DFT results

| Formula | Space group | Case | Functional | Cleavage energy [meV/Å²] | Tensile surface stress averaged over directions [N/m] |
|---|---|---|---|---|---|
| C14H12CdN8S2 (010) | P-1 | top layer H, then H and C | r2SCAN+rVV10 | 14.2 | 0.1 |